{"formula": "ZrNiCuAl", "sg": "F-43m, #216", "xc": "HSE06", "min. optical phonon freq. at Γ (imag. as negative) [1/cm]": 119.4}
{"formula": "Ag2CdSiO4", "sg": "I-4, #82", "case": "conduction electrons", "xc": "HSE06 + spin-orbit coupling", "Seebeck coefficient at 300 K and a carrier concentration of 1e+18 cm⁻³ [μV/K]": -359, "Seebeck coefficient at 300 K and a carrier concentration of 1e+19 cm⁻³ [μV/K]": -173, "Seebeck coefficient at 300 K and a carrier concentration of 1e+20 cm⁻³ [μV/K]": -50}